| Crystal | Space group | Functional | Result |
|---|---|---|---|
| InGe2I4Cl | Fmm2 | r2SCAN+rVV10 | density 4.84 g cm⁻³; formation energy with respect to competing phases 144 meV atom⁻¹; cohesive energy (E$_{coh}$) 2.66 eV/atom |
| LaNi$_{2}$Sb$_{2}$ | I4/mmm | DFT-r2SCAN | density 8.05 g cm⁻³; formation energy with respect to competing phases 45 meV atom⁻¹; cohesive energy (E$_{coh}$) 4.36 eV/atom; density of states at the Fermi level 0.40 per eV per atom |
| Rb$_{4}$LiAlO$_{4}$ | I222 | DFT-r2SCAN | density 4.04 g cm⁻³; formation energy with respect to competing phases 12 meV atom⁻¹; cohesive energy (E$_{coh}$) 3.88 eV/atom |
| CaNiIn$_{2}$ | Cmcm | DFT-r2SCAN | G 35 GPa; modulus of elasticity 88 GPa |
| vanadyl phosphate (VO(PO$_{4}$)) | P$\bar{1}$ | r2SCAN+rVV10 | G 46 GPa |
| TlNb$_{3}$S$_{6}$ | P$\bar{6}$2m | DFT-r2SCAN | average volume per atom 23.9 Å^3/atom |
| Sc$_{2}$OsIn | Fm$\bar{3}$m | DFT (LDA) | average volume per atom 17.8 Å^3/atom |
| dicobalt phosphide (Co$_{2}$P) | Fm$\bar{3}$m | SevenNet-0 (machine-learned potential) | minimum optical phonon frequency ω$_{min}$ at the Γ point (imaginary modes negative) 212.4 cm-1 |